First-principles data

orthorhombic CdAl2SiP4 (Cmc2_1) by DFT (r2SCAN) => volume of the conventional unit cell 669.4 Å³, number of formula units Z 4
RbAg2EuTe4 (P4mm) by r2SCAN+rVV10 => volume of the conventional unit cell 238.6 Å³, number of atoms in the cell 8
zinc-blende GaAs by PET-OMat-S (machine-learned potential) => volume of the conventional unit cell 190.6 Å³, number of atoms in the cell 8
monoclinic In2Sb2SeTe5 (Cm) by PET-OMat-S (machine-learned potential) => volume of the conventional unit cell 685.0 Å³, number of atoms in the cell 20
rhombohedral Rh5Pb (R32) by DFT (r2SCAN) => volume of the conventional unit cell (hexagonal axes) 272.4 Å³, number of formula units Z 3
cubic Li2AgAl (F-43m) by DFT-PBE => volume of the conventional unit cell (Z = 4) 250.7 Å³
Hf4CuZn (P4/mcc) by PET-OMat-S (machine-learned potential) => volume of the conventional unit cell 228.2 Å³, number of atoms in the cell 12, volume per atom 19.01 Å³
orthorhombic Au4AgIn (Cmmm) by DFT (r2SCAN) => volume of the conventional unit cell (Z = 2) 218.7 Å³
orthorhombic HfRuVN3 (Imm2) by DFT-PBEsol => volume of the conventional unit cell 126.4 Å³, number of atoms in the cell 12, volume per atom 10.53 Å³
La2MgMnO6 (R-3) by r2SCAN+U => volume of the conventional unit cell (hexagonal axes, Z = 3) 350.1 Å³
rhombohedral LiAg (R-3m) by DFT-PBEsol => volume of the conventional unit cell (hexagonal axes, 6 atoms) 94.57 Å³
orthorhombic MgZnLa4N4 (Cmmm) by WC => volume of the conventional unit cell 366.7 Å³, number of formula units Z 2, volume per atom 18.34 Å³
K2Te (Fm-3m) by vdW-DF2 => volume of the conventional unit cell 567.2 Å³, number of atoms in the cell 12
cubic Fe4SnSb12 (Im-3) by DFT (r2SCAN) => volume of the conventional unit cell (Z = 2) 790.5 Å³, volume per atom 23.25 Å³
tetragonal MgGa2SnN4 (I-42m) by DFT (LDA) => volume of the conventional unit cell 198.6 Å³, number of atoms in the cell 16
tetragonal Mg2HgSeTe2 (I-4m2) by WC => volume of the conventional unit cell (Z = 2) 373.8 Å³, volume per atom 31.15 Å³
cubic Ba2CoMoO6 (Fm-3m) by LAK => volume of the conventional unit cell 540.9 Å³, number of atoms in the cell 40, volume per atom 13.52 Å³
Y3AlS (R-3m) by SevenNet-0 (machine-learned potential) => volume of the conventional unit cell (hexagonal axes) 420.6 Å³, number of formula units Z 3
tetragonal Mg8Zn (I4/mmm) by DFT (r2SCAN) => volume of the conventional unit cell 384.7 Å³, number of atoms in the cell 18, volume per atom 21.37 Å³
monoclinic CdSn2O3 (C2/m) by PET-OMAD-S (machine-learned potential) => volume of the conventional unit cell 422.8 Å³, number of atoms in the cell 24, volume per atom 17.62 Å³
orthorhombic Y4Co3Cu (Pmm2) by DFT (r2SCAN) => volume of the conventional unit cell (8 atoms) 168.5 Å³
tetragonal SrZnSnBi (I4/mmm) by DFT (r2SCAN) => volume of the conventional unit cell 468.6 Å³, number of formula units Z 4
orthorhombic Ag2InBi3 (Amm2) by DFT-PBEsol => volume of the conventional unit cell (Z = 2) 305.8 Å³
YCdInO4 (R3m) by DFT (r2SCAN) => volume of the conventional unit cell (hexagonal axes) 317.5 Å³, number of atoms in the cell 21, volume per atom 15.12 Å³